{"compound": "Ge₄Te₃Se₄", "space_group": "P-1, triclinic", "method": "r2SCAN+rVV10", "formation enthalpy [eV per atom]": -0.14}
{"compound": "Mg₄La₂PtAg", "space_group": "Amm2, orthorhombic", "method": "LDA", "formation enthalpy [eV per atom]": -0.46}
{"compound": "Rb₂PbZnF₆", "space_group": "Fm-3m, cubic", "method": "r2SCAN+rVV10", "formation enthalpy [eV per atom]": -2.78}
{"compound": "rubidium silver bismuth chloride", "space_group": "I4/m, tetragonal", "method": "r2SCAN", "formation enthalpy [eV per atom]": -1.55}
{"compound": "Pb₃Sn₂S₄Se", "space_group": "R3m, rhombohedral", "method": "LAK", "remark": "doubtful: it includes the strain energy of another functional's geometry", "formation enthalpy [eV per atom]": -0.59}
{"compound": "Hf₄Fe₃Ru", "space_group": "P4/mmm, tetragonal", "method": "r2SCAN", "formation enthalpy [eV per atom]": -0.31}
{"compound": "ordered Hf₀.₅Zr₁.₅C", "space_group": "P-3m1, trigonal", "method": "PBEsol", "formation enthalpy [eV per atom]": -0.65}
{"compound": "Ag5(SeO4)F2", "space_group": "Amm2", "method": "r2SCAN", "formation enthalpy [eV per atom]": -0.60}
{"compound": "Mg₅Sb₃", "space_group": "Cm, monoclinic", "method": "r2SCAN+rVV10", "formation enthalpy [eV per atom]": -0.35}
{"compound": "SrAuZnGe₂", "space_group": "I-4m2, tetragonal", "method": "r2SCAN", "formation enthalpy [eV per atom]": -0.49}
{"compound": "WRhPtPd", "space_group": "P4mm, tetragonal", "method": "LDA", "remark": "doubtful: it includes the strain energy of another functional's geometry", "formation enthalpy [eV per atom]": -0.20}
{"compound": "Cs₃Au", "space_group": "Cmcm, orthorhombic", "method": "optB86b-vdW", "formation enthalpy [eV per atom]": -0.19}
{"compound": "Bi2In2Te5", "space_group": "P-3m1", "method": "vdW-DF-cx", "formation enthalpy [eV per atom]": -0.24}
{"compound": "BaMnPF", "space_group": "P4/nmm, tetragonal", "method": "r2SCAN", "formation enthalpy [eV per atom]": -2.24}
{"compound": "ordered Mg₀.₅Zn₂.₅Pd₂", "space_group": "P4/mmm, tetragonal", "method": "r2SCAN", "formation enthalpy [eV per atom]": -0.48}
{"compound": "K5SiN3", "space_group": "P-1", "method": "r2SCAN", "formation enthalpy [eV per atom]": -0.40}
{"compound": "rutile-type nickel fluoride", "experiment": "formation enthalpy = -157.2 kcal/mol, or -2.272 eV/atom (298 K)", "method": "PBEsol", "formation enthalpy [eV per atom]": -1.64}
{"compound": "InB₄N₃P₂", "space_group": "Cm, monoclinic", "method": "LDA", "formation enthalpy [eV per atom]": -0.54}
{"compound": "Zn₇PdSb₁₆F₆₄", "space_group": "C2/m, monoclinic", "method": "rev-vdW-DF2", "formation enthalpy [eV per atom]": -2.32}
{"compound": "C3H7N3O5", "space_group": "C2/c", "method": "r2SCAN+rVV10", "formation enthalpy [eV per atom]": -0.83}
{"compound": "TbTm₄OsTe₄", "space_group": "C2/m, monoclinic", "method": "r2SCAN+rVV10", "formation enthalpy [eV per atom]": -1.26}
{"compound": "Lu₄PAsSb₂", "space_group": "P2/m, monoclinic", "method": "PET-OMAD-S (machine-learned potential)", "formation enthalpy [eV per atom]": -1.11}
{"compound": "TiNb₃", "space_group": "P4/nmm, tetragonal", "method": "PET-MAD-S 1.6 (machine-learned potential)", "formation enthalpy [eV per atom]": 0.03}
{"compound": "HfTiN", "space_group": "P3m1, trigonal", "method": "HSE06", "formation enthalpy [eV per atom]": -1.29}